DFT results

r²SCAN run on Hf2Zr3Cu (#123) finished: cell volume V = 126.0 Å³, number of atoms in the cell = 6
PBEsol run on monoclinic CsHSO4 finished: volume of the unit cell (Z = 4) = 452.6 Å³